Ba3AlF9 [Pnma] was studied in r2SCAN shifted to the HSE06 gap, where its energy at which direct absorption first reaches 1 per micrometre equals 9.35 eV, its calculated blueshift of the absorption onset from the bandgap equals 0.40 eV, its energy at which direct absorption first reaches 10 per micrometre equals 10.15 eV, its α_dir(589 nm) equals 0.00 per μm and its ideal solar conversion efficiency of a 0.5 micron thick PV cell without phonon-assisted absorption equals 0.0 %.

Within r2SCAN shifted to the HSE06 gap, Sr2MgNpO6 [P21/c] is found to have an energy at which direct absorption first reaches 1 per micrometre of 4.99 eV, a calculated blueshift of the absorption onset from the bandgap of 0.71 eV, an energy at which direct absorption first reaches 10 per micrometre of 5.07 eV, an α_dir(589 nm) of 0.00 per μm and an ideal solar conversion efficiency of a 0.5 micron thick PV cell without phonon-assisted absorption of 0.0 %.

Within r2SCAN shifted to the HSE06 gap, Ga₂O₃ (gallia) [#194] is found to have an energy at which direct absorption first reaches 1 per micrometre of 3.99 eV, a calculated blueshift of the absorption onset from the bandgap of 0.05 eV, an energy at which direct absorption first reaches 10 per micrometre of 5.08 eV, an α_dir(589 nm) of 0.00 per μm and an ideal solar conversion efficiency of a 0.5 micron thick PV cell without phonon-assisted absorption of 0.0 %.

Cs₄V₂O₃S₄ [#62] was studied in r2SCAN+rVV10 shifted to the HSE06 gap, where its energy at which direct absorption first reaches 1 per micrometre equals 2.93 eV, its calculated blueshift of the absorption onset from the bandgap equals 0.13 eV, its energy at which direct absorption first reaches 10 per micrometre equals 3.16 eV, its α_dir(589 nm) equals 0.00 per μm and its ideal solar conversion efficiency of a 0.5 micron thick PV cell without phonon-assisted absorption equals 5.3 %.

Within r2SCAN+rVV10 shifted to the HSE06 gap, CaBrCl [P3m1] is found to have an energy at which direct absorption first reaches 1 per micrometre of 6.47 eV, a calculated blueshift of the absorption onset from the bandgap of 0.25 eV, an energy at which direct absorption first reaches 10 per micrometre of 6.63 eV, an α_dir(589 nm) of 0.00 per μm and an ideal solar conversion efficiency of a 0.5 micron thick PV cell without phonon-assisted absorption of 0.0 %.

C₂H₈NO₅P [#14] was studied in r2SCAN+rVV10 shifted to the HSE06 gap, where its energy at which direct absorption first reaches 1 per micrometre equals 7.02 eV, its calculated blueshift of the absorption onset from the bandgap equals 0.04 eV, its energy at which direct absorption first reaches 10 per micrometre equals 7.35 eV, its α_dir(589 nm) equals 0.00 per μm and its ideal solar conversion efficiency of a 0.5 micron thick PV cell without phonon-assisted absorption equals 0.0 %.

Within r2SCAN shifted to the HSE06 gap, TlClO₄ (thallous perchlorate) [#62] is found to have an energy at which direct absorption first reaches 1 per micrometre of 6.49 eV, a calculated blueshift of the absorption onset from the bandgap of 0.28 eV, an energy at which direct absorption first reaches 10 per micrometre of 6.69 eV, an α_dir(589 nm) of 0.00 per μm and an ideal solar conversion efficiency of a 0.5 micron thick PV cell without phonon-assisted absorption of 0.0 %.

TeO₃ (tellurium(VI) oxide) [#12] was studied in r2SCAN+rVV10 shifted to the HSE06 gap, where its energy at which direct absorption first reaches 1 per micrometre equals 4.18 eV, its calculated blueshift of the absorption onset from the bandgap equals 0.25 eV, its energy at which direct absorption first reaches 10 per micrometre equals 5.03 eV, its α_dir(589 nm) equals 0.00 per μm and its ideal solar conversion efficiency of a 0.5 micron thick PV cell without phonon-assisted absorption equals 0.0 %.

YAl3N4 [Cm] was studied in r2SCAN shifted to the HSE06 gap, where its energy at which direct absorption first reaches 1 per micrometre equals 4.35 eV, its calculated blueshift of the absorption onset from the bandgap equals 0.64 eV, its energy at which direct absorption first reaches 10 per micrometre equals 5.00 eV, its α_dir(589 nm) equals 0.00 per μm and its ideal solar conversion efficiency of a 0.5 micron thick PV cell without phonon-assisted absorption equals 0.0 %.

CsRbPdH2 [R3m] was studied in r2SCAN+rVV10 shifted to the HSE06 gap, where its energy at which direct absorption first reaches 1 per micrometre equals 2.86 eV, its calculated blueshift of the absorption onset from the bandgap equals 0.15 eV, its energy at which direct absorption first reaches 10 per micrometre equals 2.90 eV, its α_dir(589 nm) equals 0.00 per μm and its ideal solar conversion efficiency of a 0.5 micron thick PV cell without phonon-assisted absorption equals 5.9 %.

Within r2SCAN shifted to the HSE06 gap, Li₂TlRhF₆ [#15] is found to have an energy at which direct absorption first reaches 1 per micrometre of 4.44 eV, a calculated blueshift of the absorption onset from the bandgap of 0.28 eV, an energy at which direct absorption first reaches 10 per micrometre of 5.60 eV, an α_dir(589 nm) of 0.00 per μm and an ideal solar conversion efficiency of a 0.5 micron thick PV cell without phonon-assisted absorption of 0.0 %.

Within r2SCAN+rVV10 shifted to the HSE06 gap, C2H6BF4N5 [P-1] is found to have an energy at which direct absorption first reaches 1 per micrometre of 5.80 eV, a calculated blueshift of the absorption onset from the bandgap of 0.09 eV, an energy at which direct absorption first reaches 10 per micrometre of 5.87 eV, an α_dir(589 nm) of 0.00 per μm and an ideal solar conversion efficiency of a 0.5 micron thick PV cell without phonon-assisted absorption of 0.0 %.

Within r2SCAN+rVV10 shifted to the HSE06 gap, NH₄N₂SO₂F₅ [#11] is found to have an energy at which direct absorption first reaches 1 per micrometre of 5.68 eV, a calculated blueshift of the absorption onset from the bandgap of 0.08 eV, an energy at which direct absorption first reaches 10 per micrometre of 5.95 eV, an α_dir(589 nm) of 0.00 per μm and an ideal solar conversion efficiency of a 0.5 micron thick PV cell without phonon-assisted absorption of 0.0 %.

Ag₄Bi₂O₅ [#52] was studied in r2SCAN shifted to the HSE06 gap, where its energy at which direct absorption first reaches 1 per micrometre equals 2.97 eV, its calculated blueshift of the absorption onset from the bandgap equals 0.13 eV, its energy at which direct absorption first reaches 10 per micrometre equals 3.50 eV, its α_dir(589 nm) equals 0.00 per μm and its ideal solar conversion efficiency of a 0.5 micron thick PV cell without phonon-assisted absorption equals 4.6 %.

Within r2SCAN shifted to the HSE06 gap, K₃Co₂H₉ [#194] is found to have an energy at which direct absorption first reaches 1 per micrometre of 3.99 eV, a calculated blueshift of the absorption onset from the bandgap of 0.09 eV, an energy at which direct absorption first reaches 10 per micrometre of 6.25 eV, an α_dir(589 nm) of 0.00 per μm and an ideal solar conversion efficiency of a 0.5 micron thick PV cell without phonon-assisted absorption of 0.0 %.

Within r2SCAN shifted to the HSE06 gap, CuAl₂(P₂O₇)₂ [#14] is found to have an energy at which direct absorption first reaches 1 per micrometre of 4.27 eV, a calculated blueshift of the absorption onset from the bandgap of 0.04 eV, an energy at which direct absorption first reaches 10 per micrometre of 5.32 eV, an α_dir(589 nm) of 0.00 per μm and an ideal solar conversion efficiency of a 0.5 micron thick PV cell without phonon-assisted absorption of 0.0 %.

RbScP₂S₇ [#5] was studied in r2SCAN+rVV10 shifted to the HSE06 gap, where its energy at which direct absorption first reaches 1 per micrometre equals 3.42 eV, its calculated blueshift of the absorption onset from the bandgap equals 0.29 eV, its energy at which direct absorption first reaches 10 per micrometre equals 3.86 eV, its α_dir(589 nm) equals 0.00 per μm and its ideal solar conversion efficiency of a 0.5 micron thick PV cell without phonon-assisted absorption equals 2.0 %.

Within r2SCAN shifted to the HSE06 gap, YbCd₄O(BO₃)₃ [#8] is found to have an energy at which direct absorption first reaches 1 per micrometre of 3.93 eV, a calculated blueshift of the absorption onset from the bandgap of 0.19 eV, an energy at which direct absorption first reaches 10 per micrometre of 7.33 eV, an α_dir(589 nm) of 0.00 per μm and an ideal solar conversion efficiency of a 0.5 micron thick PV cell without phonon-assisted absorption of 0.1 %.

Within r2SCAN+rVV10 shifted to the HSE06 gap, CsDy(C₂O₄)(SO₄)·H₂O [#14] (remark: 4f levels left out) is found to have an energy at which direct absorption first reaches 1 per micrometre of 5.34 eV, a calculated blueshift of the absorption onset from the bandgap of 0.09 eV, an energy at which direct absorption first reaches 10 per micrometre of 6.70 eV, an α_dir(589 nm) of 0.00 per μm and an ideal solar conversion efficiency of a 0.5 micron thick PV cell without phonon-assisted absorption of 0.0 %.

ZrW₂O₈ (zirconium tungstate) [#164] was studied in r2SCAN+rVV10 shifted to the HSE06 gap, where its energy at which direct absorption first reaches 1 per micrometre equals 5.13 eV, its calculated blueshift of the absorption onset from the bandgap equals 0.09 eV, its energy at which direct absorption first reaches 10 per micrometre equals 5.52 eV, its α_dir(589 nm) equals 0.00 per μm and its ideal solar conversion efficiency of a 0.5 micron thick PV cell without phonon-assisted absorption equals 0.0 %.

C-type InP3O9 [Cc] was studied in r2SCAN shifted to the HSE06 gap, where its energy at which direct absorption first reaches 1 per micrometre equals 7.12 eV, its calculated blueshift of the absorption onset from the bandgap equals 0.47 eV, its energy at which direct absorption first reaches 10 per micrometre equals 7.97 eV, its α_dir(589 nm) equals 0.00 per μm and its ideal solar conversion efficiency of a 0.5 micron thick PV cell without phonon-assisted absorption equals 0.0 %.

Within r2SCAN+rVV10 shifted to the HSE06 gap, C14H14Br2O2Se [P-1] is found to have an energy at which direct absorption first reaches 1 per micrometre of 2.97 eV, a calculated blueshift of the absorption onset from the bandgap of 0.01 eV, an energy at which direct absorption first reaches 10 per micrometre of 3.06 eV, an α_dir(589 nm) of 0.00 per μm and an ideal solar conversion efficiency of a 0.5 micron thick PV cell without phonon-assisted absorption of 4.9 %.

Within r2SCAN+rVV10 shifted to the HSE06 gap, LiBaYCl₆ [#163] is found to have an energy at which direct absorption first reaches 1 per micrometre of 6.75 eV, a calculated blueshift of the absorption onset from the bandgap of 0.09 eV, an energy at which direct absorption first reaches 10 per micrometre of 6.90 eV, an α_dir(589 nm) of 0.00 per μm and an ideal solar conversion efficiency of a 0.5 micron thick PV cell without phonon-assisted absorption of 0.0 %.

Rb₂HoYO₄ [#164] was studied in r2SCAN shifted to the HSE06 gap (remark: 4f levels left out), where its energy at which direct absorption first reaches 1 per micrometre equals 5.37 eV, its calculated blueshift of the absorption onset from the bandgap equals 0.04 eV, its energy at which direct absorption first reaches 10 per micrometre equals 5.59 eV, its α_dir(589 nm) equals 0.00 per μm and its ideal solar conversion efficiency of a 0.5 micron thick PV cell without phonon-assisted absorption equals 0.0 %.